compound	space group	method	a-axis CTE at 300 K [×10⁻⁶ K⁻¹]	b-axis CTE at 300 K [×10⁻⁶ K⁻¹]	coefficient of thermal expansion (CTE) in the c direction at 300 K [×10⁻⁶ K⁻¹]
Sn₃Sc₅	P6₃/mcm	DFT-r2SCAN	10.1	10.1	13.6